PBEsol predicts that the Rh-Ir compound Rh3Ir (Pm-3m) has a unit cell volume of 54.51 Å³, a number of formula units Z of 1 and a volume per atom of 13.63 Å³.

HSE06 predicts that lithium barium bismuth oxide (LiBa4Bi3O12) (Im-3m) has a unit cell volume (Z = 2) of 610.1 Å³.

r2SCAN+SOC gives Ti3Ir2NiGa2Al (Amm2) a unit-cell volume (18 atoms) of 262.5 Å³.

r2SCAN gives Rb2HgO2 (I4/mmm) a unit cell volume (10 atoms) of 243.6 Å³ and a volume per atom of 24.36 Å³.